Simulation summary

crystal & space group & system & functional & remark & result \\
\hline
In3AlP3Sb & R3m & - & MACE-MPA-0 (machine-learned potential) & - & polycrystalline shear modulus in the Voigt-Reuss-Hill approximation 23.90 GPa; Hill-averaged Young's modulus 63.41 GPa; c11 97.33 GPa; c12 42.93 GPa; c13 40.33 GPa; c33 106.6 GPa \\
RhPdSn & Pnma, no. 62 & - & DFT-r2SCAN & - & shear modulus 43.2 GPa; Young's modulus of elasticity 119 GPa; transverse contraction ratio 0.38; calculated density 11.2 g/cm³; incompressibility K 167 GPa; A^U 0.60 \\
Sr5CaRu3H18 & Imm2, no. 44 & - & DFT-r2SCAN & - & calculated density 4.15 g/cm³; E_hull (compound itself excluded from the hull) 5 meV per atom; atomization energy per atom 3.36 eV per atom \\
SiH & P-3m1, no. 164 & - & r²SCAN+rVV10 and r²SCAN & - & average longitudinal optical (LO) phonon energy 72 meV \\
NaFeP2O7 & P21/c, no. 14 & - & r²SCAN+U & - & average Bader volume of Na 9.0 Å³; average Bader volume of Fe 7.5 Å³; average Bader volume of P 2.8 Å³; average Bader volume of O 15.3 Å³ \\
Na3ScCl6 & P21/c, no. 14 & - & r²SCAN + SOC & - & valence-band spin splitting 0.00 meV; valence-band spin-splitting constant 0.00 eV Å; spin-splitting energy ΔE (CB) 0.00 meV; spin-splitting coefficient αCB 0.00 eV Å \\
monoclinic LiYO2 & P21/c, no. 14 & evaluated at temperature T = 300 K & DFT-r2SCAN & - & intragrain lattice thermal conductivity along a for a grain size of 100 nm 5.2 W/(m·K); lattice thermal conductivity along the b axis within a single 100 nm grain 4.8 W/(m·K); single-grain lattice thermal conductivity κl (c axis, 100 nm grain) 4.5 W/(m·K) \\
Pd12Pt5Au & C2/m, no. 12 & - & DFT-r2SCAN & - & partial DOS of Pd 4d states at EF per eV and Pd atom 1.23; partial DOS of Pt 5d states at EF per eV and Pt atom 1.47; partial DOS of Au 5d states at EF per eV and Au atom 0.39 \\
Sr2Ti6O11N2 & Cm, no. 8 & - & DFT-r2SCAN & - & average Bader volume of Sr 17.7 Å³; average Bader volume of Ti 7.1 Å³; average Bader volume of O 13.9 Å³; average Bader volume of N 14.7 Å³ \\
SrTiO3 & P4mm, no. 99 & n-type carriers & HSE06 + SOC & - & maximum power factor per unit relaxation time (PF/τ) for Seebeck magnitudes ≥ 100 μV/K at 300 K 18 ×10¹⁰ W/(m K² s) \\
amorphous AsTe4 & - & - & r²SCAN+rVV10 & a learned potential made the glass; this method failed its lab check; its conductivities tend to be low & harmonic (Allen-Feldman) thermal conductivity at 600 K 0.140 W/(m·K) \\
Cs4GeO4 & P-1 & - & DFT-r2SCAN & - & calculated VBM–CBM gap 2.82 eV \\
YOF & Pnma, no. 62 & N dopant on an O site (N_O), in the growth regime where the defect forms most readily & r²SCAN with HSE06 band edges & - & formation energy at the VBM for charge state +3 -2.91 eV; formation energy at the VBM for charge state +2 -1.52 eV; formation energy at the VBM for charge state 0 2.42 eV; formation energy at the VBM for charge state -1 4.80 eV \\
Cr/In2AsP(110) contact & - & - & r²SCAN with HSE06 band edges & this method failed a lab check: a barrier's change between two contacts on one III–V crystal; this method failed a lab check: a barrier's change between two nitrides or other such compounds on Si or Ge & electron injection barrier -0.153 eV; hole injection barrier 0.904 eV \\
RaSr3Co4O12 & P1 & - & r²SCAN+U & - & separation of the two highest valence bands in the VBM spin channel 0.02 eV \\
Hf2Zr4C3Sb3 & C2/c & - & DFT-r2SCAN & - & Sb 5p PDOS per atom integrated over occupied states 3.5; barycentre of the filled part of the Sb 5p band referenced to the Fermi energy -3.41 eV \\
TiNb & P4/nmm, no. 129 & - & DFT-r2SCAN & - & plasma energy ħω_p 5.14 eV; RMS Fermi velocity 3.73 ×10⁵ m/s; product of electrical resistivity ρ and carrier mean free path λ 7.32 ×10⁻¹⁶ Ω m²; min. plasma freq. 4.63 eV; maximum Drude plasma frequency 5.38 eV; ρλ along the most favorable axis 6.75 ×10⁻¹⁶ Ω m² \\
La2PSe & P4/mmm, no. 123 & - & DFT (LDA) & - & softest optical mode frequency at q = 0 (negative if unstable) 83.90 cm⁻¹ \\
PbCl2(001) [Pnma]/La2SiO5(100) [P21/c] heterointerface & - & - & r²SCAN+rVV10 with HSE06 band edges & - & valence-band offset (PbCl2 minus La2SiO5) 0.10 eV \\
(101) Ti3Mn2Cu surface & P4/mmm, no. 123 & TiMn termination above TiCu & DFT-r2SCAN & - & sphere-integrated magnetic moment of the topmost manganese atoms 3.98 μ_B; sphere-integrated magnetic moment of the topmost titanium atoms 1.15 μ_B \\
SnGeO3 & R-3, no. 148 & - & r²SCAN+rVV10 & - & 11 component of the elastic stiffness tensor in Voigt notation 211 GPa; 12 component of the elastic stiffness tensor in Voigt notation 68.6 GPa; 13 component of the elastic stiffness tensor in Voigt notation 10.7 GPa; 33 component of the elastic stiffness tensor in Voigt notation 27.7 GPa; 44 component of the elastic stiffness tensor in Voigt notation 16.3 GPa; 14 component of the elastic stiffness tensor in Voigt notation 3.1 GPa \\
Bi2Ge3O9 & P63/m & - & B3LYP & - & incompressibility 34 GPa \\
Ta5Co & C2/m, no. 12 & - & DFT-r2SCAN & - & Ta 5d PDOS per atom integrated over occupied states 4.0; barycentre of the filled part of the Ta 5d band referenced to the Fermi energy -2.02 eV; Co 3d PDOS per atom integrated over occupied states 7.7; barycentre of the filled part of the Co 3d band referenced to the Fermi energy -2.43 eV \\
Rb6Cl2IBr3 & C2 & - & DFT-r2SCAN & - & conduction-band effective mass 0.39 m0 \\